Computed values

formula & symmetry & case & method & γel [mJ/(mol K²)] \\
\hline
Ni₄Co & I4/m, tetragonal & (110) slab, slab thickness = 7.8 Å & PBEsol+DMFT & 130.85 \\
MnHf₄ & Ibam, orthorhombic & (001) in-plane biaxial strain of +0.5% & PBEsol+DMFT & 21.450 \\